Simulation summary

According to r2SCAN, ScMn6P4 (P-6m2) has a C11 of 247 GPa, a C12 of 58.6 GPa, a C13 of 65.6 GPa, a C33 of 203 GPa and a C44 of 98.5 GPa.
According to r2SCAN+U, K₂Co₃V₂O₈(OH)₂ (C2/m, #12) has a C46 of -5.0 GPa.